KLi2Tl3I6 (C2/m) was studied in r2SCAN+rVV10, where its energy above the ground-state hull equals 41 meV atom⁻¹, its crystal binding energy relative to isolated atoms equals 2.72 eV atom⁻¹, its D_calc equals 5.36 g/cc and its spin-orbit-corrected formation energy per atom equals -1.010 eV atom⁻¹.
C11H13NO (P21) was studied in r2SCAN+rVV10, where its energy above the ground-state hull equals 142 meV atom⁻¹, its crystal binding energy relative to isolated atoms equals 4.86 eV atom⁻¹ and its D_calc equals 1.30 g/cc.